Simulation summary

formula & symmetry & functional & m$_{e}$* at 5° from the ab-plane normal [m_0] & effective electron mass at 5° to the a direction [m_0] & effective mass of electrons along the crystallographic b axis [m_0] \\
\hline
CsAlSe$_{2}$ & C2/c & r2SCAN+rVV10 & 0.24 & 0.30 & 0.33 \\